compound, space group, method, remark, directional harmonic mean hole mass ⟨1/mh*⟩⁻¹ [m₀]
Pb6SSe3Te2, C2/m, PBEsol, doubtful: the gap is so narrow that the bands may be inverted, 0.110
Al4ScSb5, I-4, r2SCAN+SOC, -, 0.448